First-principles data

hexagonal AmPd2Pt3 intermetallic in P6/mmm / r2SCAN / calculated E_gap 0.0 eV
tetragonal BaSrBi intermetallic in P4/nmm / r²SCAN+rVV10 / d(log moment)/d(log volume) 0.07 / incompressibility K 26.4 GPa
orthorhombic dysprosium nickel silicide DyNiSi2 in Cmcm / r2SCAN / volume-normalised absorption cross-section of a small spherical particle in water over 400–700 nm 15 μm²/μm³ / volume-normalised absorption cross-section of a small spherical particle in water over 700–1350 nm 7.6 μm²/μm³
Heusler YPd2Pb / r2SCAN / modulus of rigidity 23.7 GPa / modulus of elasticity 66.2 GPa / negative ratio of transverse to axial strain 0.40 / calculated density 10.6 g cm⁻³ / incompressibility K 106 GPa / universal elastic anisotropy (A_U) 0.34
hexagonal Pd2ZrAl intermetallic in P63/mmc / r2SCAN / incompressibility 159 GPa
hexagonal gold tantalum sulfide AuTaS2 in P63/mmc / r2SCAN / Re(ε) at 633 nm 13 / dielectric loss factor ε″ at 633 nm wavelength 13
MgAgAs-type ScAuSn / r2SCAN / per-axis rms displacement of Sc atoms from equilibrium at 298 K 0.079 Å / per-axis rms displacement of Au atoms from equilibrium at 298 K 0.078 Å / per-axis rms displacement of Sn atoms from equilibrium at 298 K 0.076 Å
LiAs in P21/c, holes / r²SCAN with spin–orbit coupling (remark: The undoped crystal's own electrons and holes change the coefficient by 10 μV/K or more up to 10¹⁹ per cm³ at 900 K, and the second set's often at heavier doping and lower temperature too. Those values hang on the gap, and on giving electrons and holes the same relaxation time. r2SCAN usually makes a gap too narrow. HSE06 gives these bands a gap of 0.98 eV) / S (300 K, doping 1e+18 cm⁻³) 507 μV K⁻¹ / S (300 K, doping 1e+19 cm⁻³) 310 μV K⁻¹ / S (300 K, doping 1e+20 cm⁻³) 126 μV K⁻¹ / S (300 K, doping 1e+21 cm⁻³) 34 μV K⁻¹
ZrSi2 (010)/Pd3Sn (100) junction / r²SCAN+rVV10 / interfacial work of separation 4.43 J/m² / d_min (film–substrate) 2.31 Å / contact potential -0.63 eV
orthorhombic MnAu3 intermetallic in Pmmn / r2SCAN / density of electronic states at ε_F 0.36 per eV per atom
tetragonal Lu4AsS3 in I4/mmm / r2SCAN / Drude plasma energy ħΩ_p 6.10 eV / r.m.s. Fermi speed 9.03 ×10⁵ m/s / interconnect figure of merit ρλ 12.4 ×10⁻¹⁶ Ω m² / ω_p,min 5.71 eV / largest principal plasma frequency 6.29 eV / ρ_0λ along the best axis 11.7 ×10⁻¹⁶ Ω m²
trigonal magnesium zinc sulfide MgZnS2 in P3m1, +1.2% equibiaxial strain in (0001) / PET-OMat-S+D3(BJ) (machine-learned potential) / volume 21 Å³/atom